Computed values

At the r2SCAN meta-GGA level, a (001) slab of LaCO (C2/m) (O termination above La) shows a computed energy gap at the surface of 3.21 eV.
According to r2SCAN + spin-orbit coupling, GaPt2Hf2Sb (I-42d) has a valence-band spin splitting of 25 meV, a spin-orbit-induced spin splitting in the conduction band of 8 meV and a conduction band spin splitting parameter α_c of 0.20 eV Å.
According to r2SCAN meta-GGA, PdLaGe (I41md) (remark: metallic, and in good metals electrons carry most of the heat) has a Pugh's ductility index (B/G) of 3.33, a longitudinal speed of sound of 4.17 km s⁻¹, a transverse elastic wave velocity v_t of 1.93 km s⁻¹, an average elastic wave velocity v_m of 2.18 km s⁻¹, a Debye temperature θ_D of 227 K and a minimum lattice thermal conductivity of 0.55 W/m-K.
At the r2SCAN meta-GGA level, NiRu (Pm-3m) shows a mean density of states in a window of roughly ±0.2 eV centred on E_F of 1.078 states/eV per atom and a Fermi velocity averaged over the Fermi surface of 4.600 10⁵ m/s.
According to r2SCAN meta-GGA, Rh3Pt2B2 (C2/m) has a first-neighbor distance r(Rh–B) of 2.08 Å and a first-neighbor distance r(Pt–B) of 2.15 Å.
At the r2SCAN meta-GGA level, Au6Y5La (Cmmm) shows a resistivity × MFP, worst axis of 16.1 ×10⁻¹⁶ Ω m².
At the DFT (PBEsol) level, NiBaBr6 (R-3m) shows an E_f of -1.09 eV per atom.
According to r2SCAN + spin-orbit coupling, p-type carriers in aluminum tetraoxycarbide (Cmc21) (remark: The holes are so heavy that they may hop rather than move in bands, which the calculation assumes) has an absolute Seebeck coefficient S(T = 300 K) at doping level N = 1e+18 cm⁻³ of 816 uV/K, an absolute Seebeck coefficient S(T = 300 K) at doping level N = 1e+19 cm⁻³ of 618 uV/K, an absolute Seebeck coefficient S(T = 300 K) at doping level N = 1e+20 cm⁻³ of 419 uV/K and an absolute Seebeck coefficient S(T = 300 K) at doping level N = 1e+21 cm⁻³ of 220 uV/K.